Computed values

With r2SCAN+rVV10 with HSE06 band edges, we obtain for α-Al (100) deposited on chalcopyrite CaGeN₂ (001) (remark: this method failed a lab check: a barrier's change between two metals on one substrate) an electron barrier of 1.89 eV and a hole barrier of 2.12 eV.

With r2SCAN with HSE06 band edges, we obtain for the TaV₂–In₂AsP (110) interface (remark: this method failed its lab check) an electron barrier of -0.07 eV and a hole barrier of 0.82 eV.

Calculations on the ZrGa₂–AlGaAs₂ (001) interface with r2SCAN with HSE06 band edges (remark: this method failed its lab check) yield an electron barrier of 0.96 eV and a hole barrier of 0.78 eV.

With r2SCAN+rVV10 with HSE06 band edges, we obtain for ML MoS₂/RuO₂ (110) (remark: this method failed a lab check: a barrier's change between two contacts, against spectra) an electron barrier of 1.16 eV and a hole barrier of 0.919 eV.

With r2SCAN with HSE06 band edges, we obtain for the TaC–InAlAs₂ (001) interface (remark: this method failed a lab check: a barrier's change between two contacts on one III–V crystal; this method failed a lab check: a barrier's change between two nitrides or other such compounds on Si or Ge) an electron barrier of 0.61 eV and a hole barrier of 0.75 eV.

Calculations on monolayer Sb2Te3 on PdBi2 with r2SCAN+rVV10 with HSE06 band edges (remark: this method failed a lab check: a barrier's change between two contacts, against spectra) yield an electron barrier of -0.23 eV and a hole barrier of 0.964 eV.

With r2SCAN+rVV10 with HSE06 band edges, we obtain for monolayer PtSe2 on ZrTe2 (remark: this method failed a lab check: a barrier's change between two contacts, against spectra) an electron barrier of 0.904 eV and a hole barrier of 0.837 eV.

Calculations on hexagonal ScB₂ (0001) deposited on cubic CoAl₂O₄ (111) with r2SCAN+rVV10 with HSE06 band edges (remark: this method failed a lab check: a barrier's change between two metals on one substrate) yield an electron barrier of 3.49 eV and a hole barrier of 1.60 eV.

With r2SCAN with HSE06 band edges, we obtain for ZrGa2 on 3C-SiC(001) (remark: this method failed its lab check) an electron barrier of 0.48 eV and a hole barrier of 1.74 eV.

Calculations on the La₃Se₄–c-BN (110) interface with r2SCAN with HSE06 band edges (remark: this method failed its lab check) yield an electron barrier of 1.90 eV and a hole barrier of 3.88 eV.

With r2SCAN with HSE06 band edges, we obtain for the Lu₅Si₃–Si (001) interface, with Ag segregation (remark: this method failed its lab check) an electron barrier of 0.26 eV and a hole barrier of 0.86 eV.

With r2SCAN+rVV10 with HSE06 band edges, we obtain for hexagonal Cr₂AlC (101̄0) deposited on cubic AlSb (110) (remark: this method failed a lab check: a barrier's change between two metals on one substrate) an electron barrier of 0.915 eV and a hole barrier of 0.639 eV.

With r2SCAN+rVV10 with HSE06 band edges, we obtain for orthorhombic NiSi (001) deposited on rhombohedral Al₂O₃ (011̄2) (remark: this method failed a lab check: a barrier's change between two metals on one substrate) an electron barrier of 3.81 eV and a hole barrier of 4.39 eV.

With r2SCAN+rVV10 with HSE06 band edges, we obtain for L12 HfIr₃ (111) deposited on hexagonal MoS₂ (0001) (remark: this method failed a lab check: a barrier's change between two metals on one substrate) an electron barrier of 0.49 eV and a hole barrier of 0.96 eV.

Calculations on the ErS–GaN (0001) interface with r2SCAN with HSE06 band edges (remark: this method failed its lab check; 4f levels left out) yield an electron barrier of 1.24 eV and a hole barrier of 1.92 eV.

With r2SCAN+rVV10 with HSE06 band edges, we obtain for tetragonal Ba₂Nb₅O₉ (001) deposited on cubic AlSb (110) (remark: this method failed a lab check: a barrier's change between two metals on one substrate) an electron barrier of 0.584 eV and a hole barrier of 0.970 eV.

With HSE06, we obtain for TiSi(001)/Si(111) interface with interstitial O (1.95·10¹⁴ at./cm²) (remark: this method puts another site lower; an idealized interface; the same calculation in r2SCAN failed its lab check) an electron barrier of 0.29 eV and a hole barrier of 0.86 eV.

With r2SCAN+rVV10 with HSE06 band edges, we obtain for cubic TiC (100) deposited on cubic SnF₃ (100) (remark: this method failed a lab check: a barrier's change between two metals on one substrate) an electron barrier of 2.14 eV and a hole barrier of 1.83 eV.

With r2SCAN+rVV10 with HSE06 band edges, we obtain for ML InSe/IrO₂ (110) (remark: this method failed a lab check: a barrier's change between two contacts, against spectra) an electron barrier of 0.921 eV and a hole barrier of 1.49 eV.

Calculations on α2-Ti₃Al (0001) deposited on hexagonal Si₃N₄ (101̄0) with r2SCAN+rVV10 with HSE06 band edges (remark: this method failed a lab check: a barrier's change between two metals on one substrate) yield an electron barrier of 2.93 eV and a hole barrier of 2.86 eV.

With r2SCAN with HSE06 band edges, we obtain for the Pt₃Sn–ZnO (0001) interface (remark: this method failed its lab check) an electron barrier of 0.53 eV and a hole barrier of 1.96 eV.

Calculations on B2 TiRe (110) deposited on hexagonal AlN (112̄0) with r2SCAN+rVV10 with HSE06 band edges (remark: this method failed a lab check: a barrier's change between two metals on one substrate) yield an electron barrier of 2.67 eV and a hole barrier of 2.97 eV.

With r2SCAN with HSE06 band edges, we obtain for TiPt8 on AlN(0001) (remark: this method failed its lab check) an electron barrier of 3.12 eV and a hole barrier of 2.49 eV.

With r2SCAN+rVV10 with HSE06 band edges, we obtain for orthorhombic Pd₃Te₂ (010) deposited on chalcopyrite CaGeN₂ (001) (remark: this method failed a lab check: a barrier's change between two metals on one substrate) an electron barrier of 2.73 eV and a hole barrier of 1.28 eV.

With r2SCAN+rVV10 with HSE06 band edges, we obtain for In(101) on PbWO4(101) (scheelite structure) an electron barrier of 1.45 eV.

Calculations on Re (0001) on top of Pb-terminated tetragonal perovskite-type PbTiO₃ (100) with r2SCAN+rVV10 with HSE06 band edges yield an electron barrier of 0.82 eV.

With r2SCAN+rVV10 with HSE06 band edges, we obtain for R-3m PdCoO2(01-15) on I4/mmm SnF4(001) (remark: this method failed a lab check: a barrier's change between two metals on one substrate) an electron barrier of 0.20 eV and a hole barrier of 5.34 eV.

With r2SCAN+rVV10 with HSE06 band edges, we obtain for cubic TiC (100) deposited on monoclinic In₂Ge₂O₇ (010) (remark: this method failed a lab check: a barrier's change between two metals on one substrate) an electron barrier of 0.64 eV and a hole barrier of 3.23 eV.

With r2SCAN+rVV10 with HSE06 band edges, we obtain for ZrSi2-type HfGe₂ (021) deposited on tetragonal AlGaAs₂ (112) [zincblende (110)] (remark: this method failed a lab check: a barrier's change between two metals on one substrate) an electron barrier of 0.78 eV and a hole barrier of 0.97 eV.

Calculations on the NiSb–ZnTe (001) interface with r2SCAN with HSE06 band edges (remark: this method failed a lab check: a barrier's change between two contacts on one III–V crystal; this method failed a lab check: a barrier's change between two nitrides or other such compounds on Si or Ge) yield an electron barrier of 1.45 eV and a hole barrier of 0.51 eV.

Calculations on fcc Au (111) deposited on rhombohedral LiTaO₃ (112̄0) with r2SCAN+rVV10 with HSE06 band edges (remark: this method failed a lab check: a barrier's change between two metals on one substrate) yield an electron barrier of 1.65 eV and a hole barrier of 3.59 eV.

Calculations on α-Al (110) deposited on monoclinic Pb₂O₃ (100) with r2SCAN+rVV10 with HSE06 band edges (remark: this method failed a lab check: a barrier's change between two metals on one substrate) yield an electron barrier of 0.15 eV and a hole barrier of 1.84 eV.